{"compound": "FeLuO6Sr2", "space_group": "Fm-3m", "method": "vdW-DF-cx", "remark": "not the ground state", "net magnetic moment [μB per formula unit]": 3.0}
{"compound": "H2MgO5P2", "space_group": "Fdd2", "method": "DFT-PBE", "net magnetic moment [μB per formula unit]": 0.00}